Calculated properties

Formula  Space group  Functional  DOS at EF [per eV per atom]
AlPd4Y2Ge3  P-4m2  DFT (r2SCAN)  0.50
Co6LaSi4  P-6m2  DFT (r2SCAN)  0.39
CoTi2  Cmcm  DFT (r2SCAN)  0.85
beta-CuCa  -  DFT (r2SCAN)  0.48